{"formula": "LaAuTe2", "sg": "Pbcm", "xc": "r²SCAN+rVV10", "bulk modulus B [GPa]": 49}
{"formula": "PbSnCaTe3", "sg": "#44", "xc": "DFT (PBEsol)", "bulk modulus B [GPa]": 44}
{"formula": "ScTe", "sg": "P63/mmc", "xc": "r2SCAN meta-GGA", "bulk modulus B [GPa]": 68}
{"formula": "InAg5Sr", "sg": "#119", "xc": "r2SCAN meta-GGA", "bulk modulus B [GPa]": 71}
{"formula": "Zn2Si2AsP3", "sg": "#5", "xc": "r²SCAN+rVV10", "bulk modulus B [GPa]": 92}
{"formula": "In4C3", "sg": "#166", "xc": "SevenNet-0 (machine-learned potential)", "bulk modulus B [GPa]": 134}
{"formula": "Ti5Si4", "sg": "#62", "xc": "r2SCAN meta-GGA", "bulk modulus B [GPa]": 150}
{"formula": "C6H5IN2O2", "sg": "P-1", "xc": "r²SCAN+rVV10", "bulk modulus B [GPa]": 15}
{"formula": "FeW4V5", "sg": "#123", "xc": "r2SCAN meta-GGA", "bulk modulus B [GPa]": 227}
{"formula": "CaY3Zr2N6", "sg": "C2/m", "xc": "r2SCAN meta-GGA", "bulk modulus B [GPa]": 184}
{"formula": "Mo4Ta8AsSe23", "sg": "#8", "xc": "r²SCAN+rVV10", "bulk modulus B [GPa]": 49}
{"formula": "Dy3NS3", "sg": "#62", "xc": "r2SCAN meta-GGA", "bulk modulus B [GPa]": 75}
{"formula": "AgCu7", "sg": "#166", "xc": "r2SCAN meta-GGA", "bulk modulus B [GPa]": 150}
{"formula": "Ga2AuNb", "sg": "#123", "xc": "r2SCAN meta-GGA", "bulk modulus B [GPa]": 152}
{"formula": "Ga3Ag12Mg", "sg": "#123", "xc": "r2SCAN meta-GGA", "bulk modulus B [GPa]": 94}
{"formula": "In3Pd5", "sg": "#65", "xc": "r2SCAN meta-GGA", "bulk modulus B [GPa]": 142}
{"formula": "CrCuSrS3", "sg": "#11", "xc": "r2SCAN meta-GGA", "bulk modulus B [GPa]": 67}
{"formula": "Li2Mg3Ni", "sg": "P-3m1", "xc": "r2SCAN meta-GGA", "bulk modulus B [GPa]": 45}
{"formula": "Sn5Ca", "sg": "#191", "xc": "r2SCAN meta-GGA", "bulk modulus B [GPa]": 48}
{"formula": "CuCo3Sc4", "sg": "#123", "xc": "r2SCAN meta-GGA", "bulk modulus B [GPa]": 99}
{"formula": "AlPtHf4", "sg": "#97", "xc": "r2SCAN meta-GGA", "bulk modulus B [GPa]": 138}
{"formula": "Tc3Mn4Os", "sg": "Pm", "xc": "r2SCAN meta-GGA", "bulk modulus B [GPa]": 185}
{"formula": "LiPd6In8", "sg": "Pm-3m", "xc": "r2SCAN meta-GGA", "bulk modulus B [GPa]": 110}
{"formula": "V2Mg2CuO8", "sg": "#14", "xc": "r2SCAN meta-GGA", "bulk modulus B [GPa]": 113}